We ran r2SCAN+rVV10 on Al1 Te1 in P6_3/mmc and found that its magnetic moment per formula unit is 0.00 μB.
When Mo3 S1 Se3 in R-3 is calculated with r2SCAN+rVV10 (remark: the magnetic order is undecided), the total magnetic moment is 0.61 μB/formula unit.
When Pb4 Se5 Sr1 in R-3m is calculated with r2SCAN+rVV10, the magnetic moment per formula unit is 0.00 μB.
We ran DFT-r2SCAN on Ba4Pd3Si2P3 in R3 and found that its total magnetic moment per formula unit is 0.00 μB.
We ran r2SCAN+rVV10 on Br3 Mn1 in P-31m and found that its total magnetic moment per formula unit is 4.0 μB.
We ran DFT-HSE06 on Mn2 Pb1 S1 Te2 in Imm2 (remark: not the ground state) and found that its total spin moment per formula unit is 10.00 μB.
When Fe2 Mo1 in P6_3/mmc is calculated with MS2, the total magnetic moment is 2.00 μB/formula unit.
When Co7Ga in Fm-3m is calculated with DFT-r2SCAN, the total spin moment per formula unit is 11.94 μB.
When Heusler MnCo2Si in Fm-3m is calculated with DFT-r2SCAN, the magnetic moment is 5.0 μB/formula unit.
We ran r2SCAN+rVV10 on Ca2 Ce1 Li1 Te4 in P2/m and found that its total spin moment is 0.00 μB/formula unit.
We ran r2SCAN+rVV10 on K2PdTe in Cmcm and found that its magnetic moment per formula unit is 0.00 μB.
We ran DFT-r2SCAN on Mn5Pd10In4Sb in R-3m and found that its total magnetic moment is 22.20 μB/formula unit.
When Ge1 O4 Zr1 in I4_1/amd is calculated with DFT-r2SCAN, the net magnetic moment is 0.00 μB per formula unit.
We ran DFT-HSE06 on double perovskite Ba2MgWO6 and found that its total spin moment is 0.00 μB/formula unit.
When Mn1 O7 V2 in R-3 is calculated with DFT-r2SCAN, the M_tot is 0.00 μB per formula unit.
We ran DFT-r2SCAN on Ba3 Ge3 Sr2 in Cmcm and found that its magnetic moment is 0.00 μB per formula unit.